First-principles data

When HfZnGe$_{2}$ [P4/nmm, #129] is calculated with r²SCAN, the mean ε2 over 800–2500 nm (interband only, no Drude term) is 37.